Simulation summary

PBEsol+DMFT predicts that Heusler TaCo2Al has an electronic heat capacity coefficient γ of 19.448 mJ/(mol K²).
PBEsol+DMFT predicts that the La-Co-Al compound LaCoAl5 (space group P4/mmm, #123) has an electronic heat capacity coefficient γ of 4.641 mJ/(mol K²).
PBEsol+DMFT gives TaMo2S5Se (space group P3m1, #156) an electronic heat capacity coefficient γ of 6.372 mJ/(mol K²).
PBEsol+DMFT predicts that the Zr-Co-Zn compound ZrCoZn (space group Cmcm, #63) (+0.8% uniaxial strain along [001]) has an electronic heat capacity coefficient γ of 5.184 mJ/(mol K²).
PBEsol+DMFT gives the (010) surface of Hf3RhCo2 (space group Cmmm) (13.4 Å film) an electronic heat capacity coefficient γ of 19.344 mJ/(mol K²).
PBEsol+DMFT gives praseodymium copper oxide (PrCuO3) (space group R-3c, #167) (+2.25% shear strain between [11-20] and [0001]) an electronic heat capacity coefficient γ of 4.080 mJ/(mol K²).
PBEsol+DMFT gives the Ti-Mo-Ru compound TiMo4Ru (space group C2/m, #12) an electronic heat capacity coefficient γ of 12.558 mJ/(mol K²).
PBEsol+DMFT gives Ni5Cu3 (space group R-3m) an electronic heat capacity coefficient γ of 61.880 mJ/(mol K²).